Calculated properties

Ba2MgIrO6 [P63mc]
functional: r2SCAN
unit cell volume (20 atoms): 276.4 Å³
volume per atom: 13.82 Å³

Ti4CrMoNi2 [P4/mmm]
functional: r2SCAN
unit cell volume (8 atoms): 112.5 Å³

Zr3W3C5 [Cm, monoclinic]
functional: r2SCAN
unit cell volume: 275.6 Å³
number of formula units Z: 2

Au3Ag [Pmm2]
functional: PBEsol
unit cell volume: 67.67 Å³
number of atoms in the cell: 4
volume per atom: 16.92 Å³

ScPS2Se2 [P1]
functional: HSE06
unit cell volume: 153.1 Å³
number of atoms in the cell: 6

Te2As2S [C2/m, monoclinic]
functional: HSE06+D3(BJ)
unit cell volume (10 atoms): 236.7 Å³

chromium(II) orthosilicate (Cr2SiO4) [Fddd, orthorhombic]
functional: vdW-DF3-opt2
unit cell volume (Z = 8): 603.7 Å³

NiCr2SnO6 [R3, rhombohedral]
functional: r2SCAN
unit cell volume (hexagonal axes, 30 atoms): 311.5 Å³

Ag5InAsO6 [P312, trigonal]
functional: SevenNet-0 (machine-learned potential)
unit cell volume: 181.0 Å³
number of formula units Z: 1
volume per atom: 13.92 Å³

Sr3GaO [Pm-3m, cubic]
functional: HSE06
unit cell volume (5 atoms): 135.6 Å³

NbSeS [P-3m1, trigonal]
functional: PBE
unit cell volume (Z = 2): 140.6 Å³
volume per atom: 23.43 Å³

V16ON [Cmmm]
functional: GAM
unit cell volume (Z = 2): 456.1 Å³
volume per atom: 12.67 Å³

GaAl5As6 [Pmm2, orthorhombic]
functional: PET-OMat-S+D3(BJ) (machine-learned potential)
unit cell volume (12 atoms): 273.7 Å³

Mn2Zr2CSi2 [I4/mmm, tetragonal]
functional: HSE06
remark: doubtful
unit cell volume (14 atoms): 216.2 Å³

TiSi2N4 [Cc, monoclinic]
functional: PBE
unit cell volume: 298.1 Å³
number of atoms in the cell: 28
volume per atom: 10.65 Å³

K2TlIn [F-43m]
functional: PET-MAD-S 1.6 (machine-learned potential)
unit cell volume: 516.9 Å³
number of formula units Z: 4